Computed values

Crystal, Symmetry, System, Functional, Cubic-to-harmonic force ratio in percent at classical thermal displacements, Percentage contribution of four-phonon processes to the scattering of heat-carrying phonons, Wigner coherence term as a percentage of total κL
SrRh2(SeO3)4, #10, T = 600 K, DFT (r2SCAN), 21, 21, 19
Lu4Zr3O12, #2, T = 600 K, DFT (r2SCAN), 19, 13, 27
La4Ge3S12, #161, T = 300 K, DFT (r2SCAN), 17, 21, 42
RbFe2S3, Cmcm, at 600 K, DFT (r2SCAN), 29, 32, 21
ZnBeS2, #33, T = 300 K, DFT (r2SCAN), 17, 6, 1
CaW2O6, #12, T = 600 K, r2SCAN+U, 21, 9, 13
potassium europium double molybdate (KEuMo2O8), #2, T = 300 K, DFT (r2SCAN), 15, 11, 25
CsMnP, #129, T = 600 K, r2SCAN+rVV10, 29, 19, 4
Ca2HfS4, #65, T = 300 K, DFT (r2SCAN), 19, 5, 3
beta-zirconium nitride iodide, -, T = 300 K, r2SCAN+rVV10, 13, 4, 1
RbNa7Co2O6, C2/m, at 300 K, r2SCAN+U, 28, 18, 35
Eu2BN2Br, #166, T = 600 K, DFT (r2SCAN), 27, 36, 8
Ag3NbSe2S2, #35, T = 300 K, r2SCAN+rVV10, 21, 36, 4
hafnium(IV) fluoride (HfF4), #14, T = 300 K, DFT (r2SCAN), 15, 5, 9
La3AlCrSe7, #1, T = 300 K, r2SCAN+rVV10, 18, 10, 36
erbium cobaltite perovskite, -, T = 600 K, r2SCAN+U, 20, 9, 10
Na3Ca3AlSb4, #186, T = 300 K, r2SCAN+rVV10, 22, 8, 19